- CuLa$_{8}$Na$_{3}$Nb$_{4}$O$_{24}$ in P$\bar{1}$, No. 2: r2SCAN meta-GGA elastic shear modulus 48 GPa, elastic modulus (E) 127 GPa
- SnGeS2 in Pmn21: r²SCAN+rVV10 elastic shear modulus 23.1 GPa, elastic modulus (E) 55.9 GPa, Poisson's ratio ν 0.21, density 4.67 g cm⁻³, bulk modulus of elasticity 29.1 GPa, universal anisotropy 1.4
- tetrairon mononitride (Fe$_{4}$N) in I4/mmm, No. 139: DFT (PBEsol) elastic shear modulus 79 GPa, elastic modulus (E) 209 GPa [lab value: Fe4N (γ', Pm-3m): Young's modulus = 159 GPa]
- Fe$_{3}$Pd$_{8}$ in C2/m, No. 12: r2SCAN meta-GGA elastic shear modulus 60 GPa, elastic modulus (E) 163 GPa
- SmFeN (Sm$_{2}$Fe$_{17}$N$_{3}$) in R$\bar{3}$m, No. 166: r2SCAN meta-GGA elastic shear modulus 87.0 GPa, elastic modulus (E) 220 GPa, Poisson's ratio ν 0.26, density 7.71 g cm⁻³, bulk modulus of elasticity 153 GPa, universal anisotropy 0.05 [lab value: density = 7.67 g/cm³]
- Fe2Co3Al in P-3m1: r2SCAN meta-GGA elastic shear modulus 122 GPa, elastic modulus (E) 307 GPa
- N$_{3}$Ti$_{2}$Zr in Immm, No. 71: r2SCAN meta-GGA elastic shear modulus 172.2 GPa, elastic modulus (E) 427 GPa
- titanium sesquisulfide (Ti$_{2}$S$_{3}$) in R$\bar{3}$, No. 148: r2SCAN meta-GGA elastic shear modulus 62.4 GPa, elastic modulus (E) 151 GPa, Poisson's ratio ν 0.21, density 3.60 g cm⁻³, bulk modulus of elasticity 85.1 GPa, universal anisotropy 0.10 [lab value: Ti2S3 (hexagonal): density = 3.56 g/cm³]